DFT results

- B1 In1 N1 Sb1 (space group P3m1, no. 156): PBEsol conventional cell volume (Z = 1) 68.58 Å³
- Mg1 S5 Sn4 (space group R-3m, no. 166): r2SCAN conventional cell volume (hexagonal axes) 698.7 Å³, number of formula units Z 3
- cubic perovskite BaSiO3: r2SCAN conventional cell volume (5 atoms) 54.45 Å³
- Mg1 Pb3 S2 Se2 (space group Pmm2, no. 25): PBEsol conventional cell volume (8 atoms) 201.6 Å³
- monoclinic HfO2: r2SCAN conventional cell volume 137.9 Å³, number of formula units Z 4
- Cl1 Co1 O6 Rb1 (space group P312, no. 149): MACE-MPA-0 (machine-learned potential) conventional cell volume (Z = 1) 125.6 Å³
- ordered PdHg0.5Cd0.5 (space group I4/mmm, no. 139): r2SCAN conventional cell volume 274.9 Å³, number of atoms in the cell 16
- Al1 Co3 Ti2 (space group P4/mmm, no. 123): TM conventional cell volume 74.98 Å³, number of atoms in the cell 6
- Ba1 O4 Sr3 (space group P6_3/mmc, no. 194): r2SCAN conventional cell volume 287.6 Å³, number of formula units Z 2
- C7H10Al3FNO12P3 (space group P-1, no. 2): r²SCAN+rVV10 conventional cell volume (Z = 2) 770.3 Å³, volume per atom 10.41 Å³
- PtCo5Ni4 (space group P3m1): SevenNet-0 (machine-learned potential) conventional cell volume (10 atoms) 116.5 Å³, volume per atom 11.65 Å³
- Mg2Ga2Se2S3 (space group P-3m1): r²SCAN+rVV10 conventional cell volume 191.9 Å³, number of atoms in the cell 9
- La1 Mn1 O1 P1 (space group P4/nmm, no. 129): HSE06 conventional cell volume 148.7 Å³, number of formula units Z 2
- C1 Hg2 N1 S1 (space group P-1, no. 2): r²SCAN+D4 conventional cell volume (10 atoms) 217.5 Å³
- C5 Ta6 (space group C2/m, no. 12): r²SCAN+SOC conventional cell volume 262.9 Å³, number of formula units Z 2
- As1 Cd1 Na1 O4 (space group I-4, no. 82): HSEsol conventional cell volume 229.6 Å³, number of atoms in the cell 14
- GaInO3 II: SevenNet-l3i5+D3(BJ) (machine-learned potential) conventional cell volume (10 atoms) 117.9 Å³, volume per atom 11.79 Å³
- Au4 Ca1 Pd1 (space group F-43m, no. 216): PET-OMAD-S (machine-learned potential) conventional cell volume (24 atoms) 448.5 Å³
- ZnSiN2 (space group P3m1): PET-MAD-S 1.6 (machine-learned potential) conventional cell volume 41.75 Å³, number of atoms in the cell 4
- Ag4 Cu1 Ni1 Sn2 (space group Pm, no. 6): PET-OMat-S (machine-learned potential) conventional cell volume 140.4 Å³, number of atoms in the cell 8, volume per atom 17.55 Å³
- Cu1 Nb1 Ru2 Ta2 (space group P4mm, no. 99): PBEsol conventional cell volume 91.90 Å³, number of formula units Z 1, volume per atom 15.32 Å³
- Cs1 O4 Tl1 W1 (space group C2/c, no. 15): r2SCAN conventional cell volume (Z = 4) 638.7 Å³
- Co2 Ni5 Pt2 (space group C2/m, no. 12): SevenNet-0 (machine-learned potential) conventional cell volume 215.4 Å³, number of atoms in the cell 18
- Co2InCu (space group Cm): PBEsol conventional cell volume 104.2 Å³, number of formula units Z 2
- C2 Si1 Ta1 (space group Pmm2, no. 25): r²SCAN+rVV10 conventional cell volume (Z = 1) 46.14 Å³, volume per atom 11.54 Å³
- Li3Pd2 (space group R-3m): PBEsol conventional cell volume (hexagonal axes, 15 atoms) 199.5 Å³
- Ga2 Mg1 N4 Sn1 (space group Pmm2, no. 25): PET-OMat-S (machine-learned potential) conventional cell volume 104.5 Å³, number of formula units Z 1, volume per atom 13.07 Å³
- Al1 Cu2 Ni1 (space group P2/m, no. 10): PBEsol conventional cell volume 46.71 Å³, number of formula units Z 1
- Ba1 Cs1 F1 Te1 (space group P4/nmm, no. 129): PBEsol conventional cell volume (Z = 2) 262.1 Å³
- Ag1 Bi2 Te4 (space group P-3m1, no. 164): r²SCAN+rVV10 conventional cell volume (7 atoms) 221.3 Å³, volume per atom 31.61 Å³
- ilmenite-type MgSnO3 (space group R-3, no. 148): HSE06 conventional cell volume (hexagonal axes) 337.2 Å³, number of formula units Z 6
- Ga1 N4 Sc2 Y1 (space group P4mm, no. 99): PBE conventional cell volume (8 atoms) 97.86 Å³